First-principles data

formula & symmetry & method & conventional cell volume [Å³] & number of atoms in the cell \\
\hline
Si₄Ge₃C & Pm & GFN1-xTB (tight binding) & 158.3 & 8 \\